First-principles data

Calculations on Cs3DyLa2Te6 (C2/m) with HSE06 (remark: 4f levels left out) yield a calculated band-gap energy of 2.1 eV.